Calculated properties

According to PET-OMat-S (machine-learned potential), RuSn8 (P-62m) has a unit cell volume (9 atoms) of 236.0 Å³. According to r²SCAN+D3(BJ), PdNb2Se6 (C2/m) has a unit cell volume of 392.8 Å³ and a number of atoms in the cell of 18.